PBE predicts that NaCaSb (Pnma) has a ρ of 3.47 g cm⁻³, a formation energy ΔE$_{cp}$ relative to the most competing phases of -37 meV per atom and an atomisation energy per atom of 2.68 eV per atom. HSE06 predicts that Na$_2$ZnS$_2$ (Ibam) has a calculated band gap of 3.6 eV. PBE predicts that hexagonal close-packed elemental lithium (+3% uniaxial strain along [0001]) (remark: doubtful: the k-mesh, or the interpolation on it, may be too coarse) has a strain energy of 2.142 meV per atom and a uniaxial stress (tension positive) of 1.205 GPa. PBE predicts that Sc$_2$TiNi$_3$Si$_3$ (Amm2) has a shear modulus of 83 GPa and a Young's modulus E of 209 GPa. r2SCAN+U predicts that CsMnVO4 (P1) has a calculated E$_g$^dir of 3.07 eV. HSE06 predicts that lanthanum sulfobromide (P2$_1$/c) has a calculated band gap of 3.7 eV. r²SCAN gives NaLiUO$_4$ (Pmc2$_1$) a volume of 13 Å3/atom. r²SCAN gives Ca$_2$Hf$_2$Ge$_2$O (I4/mmm) a ρ of 6.78 g cm⁻³, a formation energy ΔE$_{cp}$ relative to the most competing phases of 139 meV per atom, an atomisation energy per atom of 5.25 eV per atom and a density of states at the Fermi energy of 0.43 per eV per atom. r2SCAN+rVV10 predicts that NiTi$_2$Te$_4$ (C2/m) has a heat of formation of -0.7 eV per atom. r²SCAN predicts that TaCo2B3 (P6/mmm) has a ρ of 10.20 g cm⁻³, a formation energy ΔE$_{cp}$ relative to the most competing phases of 390 meV per atom, an atomisation energy per atom of 6.12 eV per atom and a density of states at the Fermi energy of 0.50 per eV per atom. r²SCAN gives hafnium zirconate (P$\bar{1}$) a static k value of 19. As measured, Hf0.5Zr0.5O2 (alloy, Pca21) has a static permittivity of 36 (10 nm film, 1 kHz, zero bias, oxygen-rich (10 s ozone dose), ferroelectric, small-signal capacitance). r²SCAN gives Na$_2$Au$_2$Si (Fdd2) a magnetization M of 0.0 μB/atom. PBEsol predicts that PdAg2Sn (Fm-3m) (remark: doubtful: the cell is unstable against strain in DFT) has a single-crystal elastic constant C11 of 105.7 GPa, a single-crystal elastic constant C12 of 127.1 GPa and a single-crystal elastic constant C44 of 62.04 GPa. r²SCAN gives Mg$_2$ZnAs$_2$ (P3m1) a ρ of 4.37 g cm⁻³. r2SCAN+D4 predicts that LaIO$_4$ (Cc) has a volume of 15 Å3/atom. PBEsol gives TiTa$_2$VC$_4$ (P4/mmm) a lowest zone-center optical phonon frequency (negative if imaginary) of 152.1 cm-1. HSE06 gives LiBiSnI$_6$ (P312) a calculated band gap of 1.7 eV. PBEsol gives TiNb$_2$ (P$\bar{3}$m1) a volume of 17 Å3/atom. PBEsol gives Mg$_2$Cd$_3$Zn$_3$O$_8$ (P3m1) (+1.2% biaxial strain in the (11-20) plane) a calculated band gap of 0.2 eV. G0W0 from r2SCAN gives Na$_2$HfSe$_3$ (R$\bar{3}$) (gap: G0W0) a calculated minimum direct G0W0 band gap without excitonic effects of 3.26 eV. r2SCAN, of the electrons alone predicts that K$_2$PdTe (Cmcm) has an optical anisotropy Δn of 0.830 and an index of refraction (n) of 2.487. r²SCAN predicts that LaMg$_2$ScO$_5$ (Cmcm) has a ρ of 4.91 g cm⁻³, a formation energy ΔE$_{cp}$ relative to the most competing phases of 127 meV per atom and an atomisation energy per atom of 6.17 eV per atom. PBE predicts that beryllium dihydroxide (P2$_1$2$_1$2$_1$) has a calculated band gap of 5.7 eV. DD-r2SCANH with spin-orbit coupling gives La$_2$LuAlO$_6$ (C2/m) a calculated band gap of 6.2 eV. r2SCAN+rVV10 predicts that LiBiOS (P4/nmm) has a magnetization M of 0.0 μB/atom. SevenNet-l3i5 (machine-learned potential) predicts that Co$_3$Ni$_2$Ru (P$\bar{3}$m1) has a bulk modulus B$_0$ of 237 GPa. PBE predicts that sodium iron trifluoride (R$\bar{3}$) has a calculated E$_g$^dir of 0.44 eV. PET-OMAD-S (machine-learned potential) predicts that powellite (calcium molybdenum oxide) has a polycrystalline shear modulus in the Voigt-Reuss-Hill approximation of 35.17 GPa, a VRH Young's modulus of 92.19 GPa, a single-crystal elastic constant C11 of 140.9 GPa, a single-crystal elastic constant C12 of 66.17 GPa, a single-crystal elastic constant C13 of 49.28 GPa and a single-crystal elastic constant C33 of 124.1 GPa. Experimentally, it has a shear modulus of 40 GPa (tetragonal, single crystal, 298 K, Hill average of single-crystal constants, adiabatic, ultrasonic pulse), a Young's modulus of 103 GPa, a C11 of 144.7 GPa (single crystal), a C12 of 66.4 GPa (tetragonal, single crystal, 298 K), a C13 of 44.6 GPa (single crystal) and a C33 of 126.5 GPa (tetragonal, single crystal, 298 K). r²SCAN gives SrCo$_2$Al$_9$ (P6/mmm) a heat of formation of -0.4 eV per atom. GW (G0W0 from r2SCAN) predicts that HgZn$_2$S$_3$ (Cmc2$_1$) has a calculated band gap of 2.4 eV. PBE with saddles gives 2 nm of TiN with Σ5(210) boundaries lined with Mg and O a grain boundary energy (GBE) of 1.46 J/m2. r²SCAN gives Pd2AuBi (Fm-3m) a shear modulus of 22 GPa and a Young's modulus E of 62 GPa.